First-principles data

Formula  Space group  Functional  Result  experimental value
hexagonal hafnium(III) nitride  P6_3/mmc  r2SCAN meta-GGA  density 13.77 g/cm³; energy above competing phases -65 meV/atom; cohesive energy 7.56 eV/atom; states at Fermi level 0.10 per eV per atom  HfN (NaCl type, Fm-3m): cohesive energy = 8.03 eV per atom; HfN (fcc, Fm-3m): density = 13.84 g/cm³ (theoretical density)
monoclinic GePdS3  C2/m  HSE06 hybrid DFT  calculated band gap 2.2 eV  -